[r2SCAN+rVV10] triclinic CdPF6Cl [P1]: distance between the nearest phosphorus and fluorine atoms = 1.57 Å, distance between the nearest cadmium and fluorine atoms = 2.35 Å, distance between the nearest cadmium and chlorine atoms = 2.45 Å